[r2SCAN+rVV10] amorphous Zn70Zr22In8 oxide (remark: a learned potential made the glass): κ_min (Cahill-Pohl, 300 K) = 0.95 W m-1 K-1, Cahill–Pohl κ_min in the high-temperature limit = 1.1 W m-1 K-1, longitudinal acoustic velocity = 5.21 km s⁻¹, shear-wave velocity VS = 2.55 km s⁻¹
[r2SCAN+rVV10] amorphous Ge21Sb10Se60Te9 (remark: a learned potential made the glass; its conductivities tend to be high): κ_min (Cahill-Pohl, 300 K) = 0.24 W m-1 K-1, Cahill–Pohl κ_min in the high-temperature limit = 0.25 W m-1 K-1, longitudinal acoustic velocity = 2.12 km s⁻¹, shear-wave velocity VS = 1.13 km s⁻¹